Dy4NiGa12 (Im-3m) / r²SCAN / bare Drude plasma energy 3.51 eV / energy of the lowest-lying plasmon 14.49 eV / −ε′/ε″ (633 nm) 0.14 / solar absorptance of an opaque sample 32 % / visible transmittance T_vis at a film thickness of 10 nm 13 % / ⟨ε2^inter⟩ (800–2500 nm) 63
Mg2Zr2Pd3 (R3m) / r²SCAN / bare Drude plasma energy 2.21 eV / minimum unscreened plasma energy over polarizations 2.14 eV / energy of the lowest-lying plasmon 12.90 eV / −ε′/ε″ (633 nm) 0.00 / solar absorptance of an opaque sample 43 % / visible transmittance T_vis at a film thickness of 10 nm 30 %